DFT results

At the HSE06 hybrid DFT level, CoIn in Pm3̄m (remark: doubtful) shows a conventional cell volume of 34.39 Å³, a number of formula units Z of 1 and a volume per atom of 17.20 Å³. According to PET-MAD-S 1.6 (machine-learned potential), K2Mg2PSb in P4mm has a conventional cell volume of 169.3 Å³, a number of formula units Z of 1 and a volume per atom of 28.22 Å³. At the PET-MAD-S 1.6 (machine-learned potential) level, Li₂AuSb in F4̄3m shows a unit cell volume of 280.5 Å³, a number of formula units Z of 4 and a volume per atom of 17.53 Å³. According to r2SCAN meta-GGA, Ta₄MoC₄ in P4/nmm has a volume of the conventional unit cell of 210.1 Å³ and a number of atoms in the cell of 18. According to GFN1-xTB (tight binding), Sn₃Si₇ in R3m has a unit-cell volume (hexagonal axes) of 749.0 Å³, a number of formula units Z of 3 and a volume per atom of 24.97 Å³. At the DFT (PBE) level, Cd₃SiO in Pm3̄m shows a cell volume V (5 atoms) of 97.87 Å³ and a volume per atom of 19.57 Å³. According to DFT (PBE), Cs₃SbAsI₉ in P3m1 has a unit cell volume (Z = 1) of 665.2 Å³. At the DFT (PBEsol) level, Ga2Al3NP4 in R3m shows a cell volume V (hexagonal axes) of 545.5 Å³ and a number of atoms in the cell of 30. According to r2SCAN+rVV10, CsRbPdI₄ in Pmmm has a volume of the unit cell of 325.7 Å³ and a number of formula units Z of 1. At the vdW-DF-cx level, rock-salt TbN shows a unit cell volume (8 atoms) of 117.6 Å³ and a volume per atom of 14.70 Å³. At the PET-OMat-S (machine-learned potential) level, Zr4Sb5P3 in Pm shows a unit-cell volume of 264.0 Å³ and a number of atoms in the cell of 12. According to DFT-LDA, Sc3InAlN5 in R3m has a cell volume (hexagonal axes, 30 atoms) of 319.2 Å³.